Computed values

- rhombohedral Bi2S2Se (R-3m): HSE06+D3 volume of the unit cell (hexagonal axes, 15 atoms) 410.7 Å³
- orthorhombic Sr2Pd3ZnAl2Ga2 (I212121): r2SCAN meta-GGA unit cell volume (40 atoms) 804.4 Å³, volume per atom 20.11 Å³
- monoclinic CaAu2Ga5 (C2/m): r2SCAN meta-GGA unit cell volume 306.9 Å³, number of atoms in the cell 16
- SnF2 (P41212): HSE06 hybrid DFT unit cell volume 242.9 Å³, number of formula units Z 4
- monoclinic MnCl2 (Cm): GGA-PBE cell volume 582.5 Å³, number of formula units Z 8, volume per atom 24.27 Å³
- zinc-blende InN: GGA-PBEsol conventional cell volume (8 atoms) 124.4 Å³
- orthorhombic C6H8MnN10O2 (Aea2): r2SCAN+rVV10 volume of the conventional unit cell (Z = 4) 1014 Å³, volume per atom 9.390 Å³
- cubic Y3Co3As4 (I-43d): GGA-PBE volume of the conventional unit cell (40 atoms) 738.8 Å³
- Hg2SSe (P3m1): GGA-PBE cell volume V (4 atoms) 115.4 Å³
- MgSc2Fe (P4/mmm): MACE-MPA-0 (machine-learned potential) cell volume V 77.74 Å³, number of formula units Z 1, volume per atom 19.44 Å³
- LuVPO (Pmma): GGA-PBEsol cell volume (8 atoms) 129.7 Å³
- Hf2TaC3 (Immm): GGA-PBE volume of the conventional unit cell 145.1 Å³, number of atoms in the cell 12
- tetragonal K2SrP4O12 (I-4): PBE0 unit-cell volume 579.9 Å³, number of formula units Z 2
- NaNbO2 (P63/mmc): r2SCAN meta-GGA unit-cell volume (Z = 2) 86.96 Å³
- orthorhombic Cu2FeSnS4 (Fmm2): GGA-PBEsol unit cell volume 607.5 Å³, number of atoms in the cell 32, volume per atom 18.98 Å³
- CdZnO2 (P3m1): GGA-PBE unit cell volume 58.54 Å³, number of formula units Z 1